First-principles data

We ran DFT (r2SCAN) on ilmenite ZnSnO$_{3}$ (T = 600 K) and found that its a-axis lattice thermal conductivity of a single 100 nm grain is 2.9 W/m·K, its lattice thermal conductivity along the b axis within a single 100 nm grain is 2.9 W/m·K and its intragrain lattice thermal conductivity along c for a grain size of 100 nm is 2.2 W/m·K.
When the TiS$_{2}$–ML WSe$_{2}$ interface is calculated with r2SCAN+rVV10 with HSE06 band edges (remark: this method failed a lab check: a barrier's change between two contacts, against spectra), the Φ$_{Bn}$ is 1.87 eV and the Φ$_{Bp}$ is -0.123 eV.